Calculated properties

We ran r2SCAN+U on NaCeMo2O8 [I-4] and found that its ab-plane effective electron mass is 2.8 m₀ and its conduction-band effective mass along c is 29 m₀. We ran r2SCAN+rVV10 on black phosphorus (P) and found that its shear modulus G is 22 GPa and its E is 55 GPa. Experiment gives it a Young's modulus of 46 GPa (black phosphorus, suspended few-layer flakes 4-30 nm thick, in high vacuum, AFM nanoindentation). Experiment gives P (white, I-43m) a shear modulus of 1.77 GPa. When IrMgNiTi [No. 216] is calculated with DFT (r2SCAN), the mean Mg Bader volume is 4.8 Å3, the mean Ti Bader volume is 9.4 Å3, the mean Ni Bader volume is 15.9 Å3 and the mean Ir Bader volume is 26.1 Å3. We ran PBE0 on Hf on Si's site next to interstitial O in β-Si3N4 [P63/m] and found that its (0/2−) level relative to the valence band maximum is 2.72 eV. When AsLa2S [No. 166] is calculated with r2SCAN+rVV10, the shear modulus G is 45.1 GPa, the E is 114 GPa, the negative ratio of transverse to axial strain is 0.26, the D_calc is 5.84 g/cm^3, the modulus of hydrostatic compression is 78.5 GPa and the universal anisotropy index A^U is 1.3. When manganese on the zinc site in Ba2O7Si2Zn [No. 15] (optimal growth conditions for forming the defect) is calculated with r2SCAN with HSE06 band edges (remark: further charges may be stable), the defect formation energy ΔHD,q (q = +3, EF = EV) is -2.80 eV, the defect formation energy ΔHD,q (q = +2, EF = EV) is -3.07 eV, the defect formation energy ΔHD,q (q = +1, EF = EV) is -2.29 eV and the defect formation energy ΔHD,q (q = -1, EF = EV) is 6.27 eV. We ran DFT (r2SCAN) on Co9Ta2Ti [No. 164] ((0001)-plane biaxial strain: +3%, cell clamped out of plane) and found that its lowest q = 0 optical phonon frequency ν_opt (minus sign if imaginary) is 97.21 cm⁻¹. We ran hybrid DFT (HSE06) on AsCl2Cs5S4 [No. 38] and found that its computed minimum direct band gap is 3.41 eV and its computed fundamental gap including spin–orbit effects is 3.41 eV. We ran r2SCAN+U on iron(III) arsenate [No. 82] and found that its mean combined spin moment of each Fe atom and the polarization it induces is 5 μB. When Cl6In2MnV [No. 2] is calculated with r2SCAN+U, the energy above the hull (EAH) is 31 meV/atom and the D_calc is 3.67 g/cm^3. When Ca2Cu2Mg [No. 15] is calculated with DFT (r2SCAN), the volume-normalized absorption cross section of a small nanosphere in water (400–700 nm) is 39 μm²/μm³ and the volume-normalized absorption cross section of a small nanosphere in water (700–1350 nm) is 3.2 μm²/μm³. We ran DFT (r2SCAN) on Ba2CuGeSi2 [Fmmm] (remark: metallic, and in good metals electrons carry most of the heat) and found that its κe at 300 K (Wiedemann–Franz, PBEsol) is 5.1 W/(m·K), its B/G ratio is 1.33, its longitudinal wave speed cL is 4.74 km/s, its sound velocity vT (shear mode) is 2.91 km/s, its average acoustic velocity is 3.21 km/s, its Debye temperature is 323 K and its lower limit of lattice thermal conductivity is 0.67 W/(m·K). We ran DFT (r2SCAN) on EuIr2P2 [No. 154] and found that its highest phonon frequency ω_max is 522 cm⁻¹, its first moment of the normalized phonon density of states is 215 cm⁻¹, its θD (from mean phonon frequency) is 413 K, its widest gap in the phonon density of states is 98 cm⁻¹, its vibrational zero-point energy is 40.1 meV/atom and its cv at 298 K is 0.186 kJ/(kg K). We ran rev-vdW-DF2 on zinc monoxide and found that its computed energy gap is 0.76 eV. As measured, it has a band gap of 3.37 eV (wurtzite, bulk). When In6Se7 [No. 11] is calculated with r2SCAN+rVV10, the Bader partial charge averaged over In sites is 1.01 e and the Bader partial charge averaged over Se sites is -0.87 e. We ran r2SCAN+rVV10 on Fm-3m Pt(111) on P63/m Si3N4(0001) (remark: this method failed a lab check: work of separation) and found that its work of separation per unit area is 3.27 J/m². We ran hybrid DFT (HSE06) on InAl2P3 [Cc] and found that its computed minimum direct band gap is 2.51 eV, its computed fundamental gap including spin–orbit effects is 2.29 eV, its D_calc is 3.29 g/cm^3 and its energy relative to competing phases is 5 meV/atom. When Ni5PZn [No. 123] is calculated with DFT (r2SCAN), the formation energy is -0.33 eV per atom. When Cl7Ga2K [No. 33] is calculated with r2SCAN with spin–orbit coupling, the valence-band spin splitting is 0.00 meV and the magnitude of the conduction-band spin splitting is 0.00 meV. When a LaCd (100) (Pm-3m) contact on ZnAl2Te4 (100) (I-4) is calculated with r2SCAN+rVV10 with HSE06 band edges (remark: this method failed a lab check: a barrier's change between two metals on one substrate), the Schottky barrier to the conduction band is 0.83 eV and the Schottky barrier to the valence band is 1.36 eV. When Np2Te5 [P42/nmc] is calculated with r2SCAN+SOC, the computed energy gap is 0.00 eV. We ran DFT (r2SCAN) on Al12Ga2Zn5 [No. 71] and found that its Vzz(Ga) is -2.64 ×10²¹ V/m², its Ga quadrupolar asymmetry parameter ηQ is 0.28, its Ga quadrupolar coupling constant CQ (absolute value) is 10.9 MHz and its highest-frequency Ga NQR line is 5.54 MHz. We ran optB88-vdW on SnHfSi2O7 [C2] and found that its electron effective mass m* is 1.15 m₀. We ran DFT (r2SCAN) on AuLa3Rh [No. 63] (remark: elastically unstable) and found that its single-crystal elastic constant C44 is -11.9 GPa, its single-crystal elastic constant C55 is 10.4 GPa and its single-crystal elastic constant C66 is 23.0 GPa.